Crystal & Space group & Functional & Result \\
\hline
Sn$_6$B$_3$O$_9$BrCl$_2$ & R3, No. 146 & LAK & unit cell volume (hexagonal axes, Z = 3) 1226 Å³; volume per atom 19.47 Å³ \\
Ni$_4$Pr$_3$Si$_4$ & Immm, No. 71 & r2SCAN meta-GGA & unit cell volume (Z = 2) 395.1 Å³ \\
In2Al3P4Sb & R3m & HSE06 hybrid DFT & volume of the conventional unit cell (hexagonal axes) 724.8 Å³; number of formula units Z 3 \\
Ti$_2$Zr$_2$CN & Cmmm, No. 65 & PET-MAD-S 1.6 (machine-learned potential) & unit cell volume (Z = 2) 174.6 Å³ \\
NiYSiN & P4/nmm, No. 129 & DFT (PBEsol) & unit cell volume (Z = 2) 106.5 Å³; volume per atom 13.31 Å³ \\
PaGaKBr$_6$ & P-31c, No. 163 & r2SCAN+rVV10 & cell volume V 668.0 Å³; number of atoms in the cell 18 \\
AuRhNb$_6$ & Pm-3, No. 200 & rSCAN & volume of the unit cell 138.8 Å³; number of atoms in the cell 8; volume per atom 17.35 Å³ \\
Zn$_4$Cu$_5$Pd & C2/m, No. 12 & r2SCAN meta-GGA & unit-cell volume (20 atoms) 252.2 Å³ \\
AlSrLiF$_6$ & P-31c, No. 163 & BLYP & volume of the unit cell (18 atoms) 243.0 Å³ \\
Ga$_2$InV$_3$O$_9$ & P2$_1$, No. 4 & PBE+U & cell volume (Z = 2) 350.7 Å³ \\
Zr2AuAl3 & R-3m & r2SCAN meta-GGA & unit cell volume (hexagonal axes, Z = 3) 318.2 Å³ \\
WSi2 & P6/mmm & PET-OMAD-S (machine-learned potential) & volume of the unit cell 41.05 Å³; number of atoms in the cell 3 \\
Al$_7$MgLa$_8$O$_{24}$ & Pm-3m, No. 221 & r2SCAN meta-GGA & cell volume 440.4 Å³; number of atoms in the cell 40; volume per atom 11.01 Å³ \\
NiMgAs & Pnma, No. 62 & r2SCAN meta-GGA & conventional cell volume 179.4 Å³; number of formula units Z 4 \\
CuHfSi$_2$ & P4/nmm, No. 129 & r2SCAN+SOC & cell volume V 120.3 Å³; number of formula units Z 2 \\
NiY$_8$Se$_4$S$_3$ & R-3m, No. 166 & r2SCAN meta-GGA & volume of the unit cell (hexagonal axes, Z = 3) 1099 Å³ \\